{"compound": "Zr2Ti2Pd3PtSi4", "space_group": "Fmm2", "method": "PET-OMat-S (machine-learned potential)", "conventional cell volume (48 atoms) [Å³]": 861.0}